Computed values

formula	symmetry	case	functional	surface energy [J/m2]
LaY₃As₄	Cmmm	(110)-oriented surface, terminated by a half-occupied layer of LaY over 2 As	r2SCAN+rVV10	1.8